{"formula": "CsCl-type MgRh", "sg": "Pm-3m", "xc": "r2SCAN", "unit cell volume (Z = 1) [Å³]": 29.45}
{"formula": "SiC", "sg": "P-6m2", "xc": "PET-OMat-S (machine-learned potential)", "unit cell volume (2 atoms) [Å³]": 18.29}
{"formula": "PrNi5", "sg": "P6/mmm", "xc": "PBEsol", "cell volume V [Å³]": 77.94, "number of atoms in the cell": 6}
{"formula": "SrBiBS4", "sg": "C2/m", "xc": "PBEsol", "cell volume V (Z = 4) [Å³]": 623.0}
{"formula": "Pb2SnS3", "sg": "Pmmn", "xc": "HSE06", "cell volume [Å³]": 321.0, "number of formula units Z": 2}
{"formula": "La4ScGa3O12", "sg": "P-1", "xc": "PET-OMat-S (machine-learned potential)", "unit cell volume [Å³]": 252.1, "number of formula units Z": 1, "volume per atom [Å³]": 12.61}
{"formula": "ScBSe3", "sg": "R-3c", "xc": "PBEsol", "unit cell volume (hexagonal axes, Z = 6) [Å³]": 654.8}
{"formula": "ErCu4Cd", "sg": "F-43m", "xc": "PBE", "unit cell volume [Å³]": 372.7, "number of atoms in the cell": 24, "volume per atom [Å³]": 15.53}
{"formula": "Ti4Pt2Cu3", "sg": "P-3m1", "xc": "r2SCAN", "cell volume (Z = 1) [Å³]": 134.6}
{"formula": "Ca4PtAg", "sg": "C2/c", "xc": "PET-OMat-S (machine-learned potential)", "volume of the conventional unit cell [Å³]": 733.4, "number of formula units Z": 4, "volume per atom [Å³]": 30.56}
{"formula": "Ba2ZnTeO6", "sg": "C2/m", "xc": "r2SCAN", "conventional cell volume [Å³]": 564.8, "number of atoms in the cell": 40}
{"formula": "B2 NiTi", "sg": "Pm-3m", "xc": "CHGNet 0.3.0 (machine-learned potential)", "volume of the unit cell (2 atoms) [Å³]": 27.13}
{"formula": "HfZr3O8", "sg": "I-42m", "xc": "PBE", "unit-cell volume [Å³]": 273.9, "number of formula units Z": 2, "volume per atom [Å³]": 11.41}
{"formula": "Cu2CdSiSe3Te", "sg": "Cm", "xc": "HSE06", "conventional cell volume [Å³]": 384.8, "number of formula units Z": 2}
{"formula": "AlTiN", "sg": "P3m1", "xc": "r2SCAN", "unit cell volume (9 atoms) [Å³]": 113.9}
{"formula": "baddeleyite-type hafnium(IV) oxide", "xc": "PBEsol", "volume of the conventional unit cell (12 atoms) [Å³]": 135.4, "volume per atom [Å³]": 11.28}